## IrRhCo4 (F-43m)
r²SCAN results
electronic density of states N(EF) with SO coupling: 0.66 per eV per atom
E_coh with spin-orbit coupling: 5.04 eV/atom